crystal & symmetry & method & G [GPa] & Young's modulus [GPa] & Poisson's ratio & mass density [g/cc] & bulk modulus −V(∂P/∂V) [GPa] & universal anisotropy index A^U \\
\hline
AuInNiPd & Pmmm, No. 47 & r2SCAN & 59.9 & 160 & 0.33 & 12.7 & 159 & 0.58 \\